Simulation summary

ZrSnS₄ in P4̄m2 by SevenNet-l3i5 (machine-learned potential) → unit cell volume (6 atoms) 131.4 Å³
CaCuBi in P6₃mc by HSE06 → volume of the unit cell 150.4 Å³, number of formula units Z 2, volume per atom 25.06 Å³
BaMgCu in P6̄2m by r2SCAN → cell volume 257.2 Å³, number of atoms in the cell 9
PtTa₂Te₂Se₄ in C2/m by r²SCAN+rVV10 → cell volume 429.8 Å³, number of formula units Z 2
HfZr₂CN₂ in P3m1 by PBE → unit cell volume (Z = 1) 73.77 Å³
RhCu3Al3 in R3m by MACE-MPA-0 (machine-learned potential) → cell volume V (hexagonal axes) 289.8 Å³, number of atoms in the cell 21
BiGaO3 in Cm by r2SCAN → unit cell volume 130.3 Å³, number of atoms in the cell 10
LaAgO3 in Pm-3m by revPBE → unit cell volume 71.00 Å³, number of atoms in the cell 5, volume per atom 14.20 Å³
BeCu₂Cl₄ in I4̄2m by r2SCAN → cell volume (Z = 2) 279.9 Å³
VCr in Pm3̄m by PBEsol → unit cell volume (Z = 1) 23.83 Å³, volume per atom 11.91 Å³
SrCaTi2O6 in Cmmm by MACE-MPA-0+D3(BJ) (machine-learned potential) → unit cell volume (20 atoms) 233.4 Å³
BiCrS₃ in Pnma by r2SCAN → unit cell volume 421.6 Å³, number of formula units Z 4
RbMnBiCl6 in P312 by LDA → cell volume V 258.9 Å³, number of formula units Z 1
Ca₃P₂As₄I₄ in P3m1 by AM05 → cell volume 433.8 Å³, number of formula units Z 1
Sr₂BiH in P4/nmm by r²SCAN+rVV10 → volume of the conventional unit cell (8 atoms) 275.8 Å³, volume per atom 34.47 Å³
Y₂Pt₃Al₅ in Cmc2₁ by r2SCAN → volume of the unit cell (Z = 4) 721.6 Å³, volume per atom 18.04 Å³
NaInS₂ in R3̄m by HSE06 → unit cell volume (hexagonal axes, 12 atoms) 251.5 Å³
V₃C₂Si in P6₃/mmc by r²SCAN+SOC → unit cell volume (12 atoms) 125.4 Å³
YAl₂InO₆ in R3̄ by SevenNet-l3i5 (machine-learned potential) → unit cell volume (hexagonal axes) 376.3 Å³, number of atoms in the cell 30
Sn₄As₃ in R3̄m by MACE-MPA-0 (machine-learned potential) → unit cell volume (hexagonal axes) 538.3 Å³, number of formula units Z 3
HfNi₄Pt in F4̄3m by r2SCAN → volume of the conventional unit cell 301.7 Å³, number of atoms in the cell 24
ordered In₀.₂₅Ga₀.₂₅Sc₀.₅N in R3m by PBE → unit cell volume (hexagonal axes) 343.0 Å³, number of atoms in the cell 24, volume per atom 14.29 Å³
Sn₂Pb₂SeTe₃ in P3m1 by rev-vdW-DF2 → conventional cell volume 317.4 Å³, number of formula units Z 1, volume per atom 39.68 Å³
ThNiSbN in P4/nmm by r2SCAN → cell volume (Z = 2) 152.5 Å³
sodium lutetium tungstate in I4̄m2 by r2SCAN → volume of the unit cell 339.6 Å³, number of atoms in the cell 24
CuGaW₂O₈ in P2 by PET-MAD-S 1.6+D3(BJ) (machine-learned potential) → cell volume (Z = 1) 127.3 Å³, volume per atom 10.61 Å³
RuIr6Ni in P4/mmm by r2SCAN → unit-cell volume (Z = 1) 109.8 Å³
ordered Cd₀.₇₅Zn₀.₂₅Se in I4̄2m by PET-OMAD-S (machine-learned potential) → volume of the conventional unit cell (16 atoms) 425.2 Å³
In2Au6SnSb in Pmm2 by PET-MAD-S 1.6 (machine-learned potential) → volume of the conventional unit cell 213.5 Å³, number of formula units Z 1
Ag₂AuIn in F4̄3m by r2SCAN → conventional cell volume 294.1 Å³, number of atoms in the cell 16
Fe₁₃Ga₃ in Amm2 by r2SCAN → unit-cell volume (32 atoms) 387.5 Å³, volume per atom 12.11 Å³
KCu₂Si in R3̄m by r2SCAN → cell volume (hexagonal axes) 259.3 Å³, number of formula units Z 3, volume per atom 21.61 Å³